First-principles data

ZrV5C6 (space group P4/mmm, #123)
functional: DFT-r2SCAN
unit cell volume: 116.2 Å³
number of formula units Z: 1
volume per atom: 9.682 Å³

Sr2Ir5B4 (space group Fmmm, #69)
functional: DFT-r2SCAN
volume of the unit cell (Z = 4): 635.4 Å³

La4InGa3O12 (space group P-1)
functional: DFT-HSE06
volume of the conventional unit cell (20 atoms): 247.8 Å³

wurtzite BeTe
functional: DFT-r2SCAN
unit cell volume: 90.81 Å³
number of atoms in the cell: 4

SCl4 (space group Cmmm, #65)
functional: r2SCAN+rVV10
volume of the unit cell (Z = 2): 226.5 Å³

Pt2NiGe4 (space group R-3m, #166)
functional: DFT-PBEsol
volume of the unit cell (hexagonal axes, 21 atoms): 345.3 Å³
volume per atom: 16.44 Å³

RuNiRh (space group I4mm, #107)
functional: SevenNet-0 (machine-learned potential)
volume of the conventional unit cell: 77.28 Å³
number of formula units Z: 2

HfAlC2 (space group P4/mmm, #123)
functional: r2SCAN+rVV10
volume of the conventional unit cell (4 atoms): 45.37 Å³

Mn2SbI (space group P4mm)
functional: r2SCAN+rVV10
unit cell volume: 117.3 Å³
number of formula units Z: 1

ThIrP (space group P-6m2)
functional: DFT-r2SCAN
unit-cell volume (Z = 1): 59.82 Å³
volume per atom: 19.94 Å³

TiTaSe4 (space group P2/m)
functional: r2SCAN+D4
unit cell volume: 134.7 Å³
number of atoms in the cell: 6

CdI2-type ZrSe2
functional: DFT (LDA)
cell volume V (Z = 1): 70.06 Å³
volume per atom: 23.35 Å³

PtAl3 (space group Pm-3m)
functional: DFT-PBE
cell volume V: 60.70 Å³
number of formula units Z: 1

Ga6TeS2Se3 (space group P321)
functional: PBE+D3(BJ)
unit-cell volume (Z = 2): 590.8 Å³
volume per atom: 24.62 Å³

Na2CuAs (space group Cmcm)
functional: DFT-PBE
unit-cell volume (Z = 4): 342.2 Å³
volume per atom: 21.39 Å³

C6H7NO3 (space group P21/m)
functional: r2SCAN+D3(BJ)
volume of the conventional unit cell: 307.7 Å³
number of formula units Z: 2

rock-salt ZrN (space group Fm-3m, #225)
functional: DFT-PBE
unit cell volume (Z = 4): 97.09 Å³

α-HfMo2O8
functional: DFT-r2SCAN
cell volume V: 1061 Å³
number of formula units Z: 6
volume per atom: 16.08 Å³

Ta2NbW3C3 (space group P3m1, #156)
functional: DFT-PBEsol
cell volume V (9 atoms): 116.5 Å³

RbBC (space group P63/mmc, #194)
functional: PET-OMAD-S (machine-learned potential)
unit-cell volume (Z = 2): 75.07 Å³

GdHg3 (space group Pm-3m)
functional: DFT-r2SCAN
cell volume (4 atoms): 97.64 Å³
volume per atom: 24.41 Å³

Ba2Sr3Si4 (space group P21/c)
functional: DFT-r2SCAN
unit cell volume (18 atoms): 586.4 Å³
volume per atom: 32.58 Å³

VGe2 (space group P6222, #180)
functional: HISS
cell volume: 124.8 Å³
number of atoms in the cell: 9
volume per atom: 13.87 Å³

W4STe7 (space group P3m1, #156)
functional: rVV10
volume of the unit cell (12 atoms): 305.7 Å³